Simulation summary

| formula | symmetry | case | theory | remark | result |
|---|---|---|---|---|---|
| ZrNb2Te6 | P-31m | - | r2SCAN+D4 | - | formation energy per atom -0.67 eV atom⁻¹ |
| KNa2N | Fm-3m, no. 225 | - | r2SCAN | - | density 2.53 g cm⁻³; energy relative to the most stable decomposition products 539 meV per atom |
| BeZnS2 | P3m1, no. 156 | - | PET-MAD-S 1.6 (machine-learned potential) | without LO-TO splitting | maximum zone-center phonon frequency (no LO-TO splitting) 580 cm⁻¹ |
| YCl3 (yttrium chloride) | P63/m, no. 176 | - | r2SCAN+D4 | - | net spin moment 0.00 Bohr magnetons per atom |
| Cs2NaBiCl6 (cesium sodium bismuth chloride) | Fm-3m, no. 225 | (110) facet, against: GaAs | band alignment (HSE06, as a correction to r2SCAN+rVV10) | - | barrier height for electron injection from GaAs (HSE06) 1.14 eV; hole barrier height Φ_h from GaAs (HSE06) 2.10 eV; HSE06 min(CBO, VBO) vs. GaAs 1.14 eV |
| CsRb(OCN)2 | Pma2, no. 28 | - | HSE06 | - | theoretical energy gap 6.10 eV |
| Na5Hg3 | Cmmm, no. 65 | - | PBE | - | formation energy per atom -0.20 eV atom⁻¹ |
| CsAc2CuTeSe3 | Cmcm | - | r2SCAN | - | formation energy per atom -1.75 eV atom⁻¹ |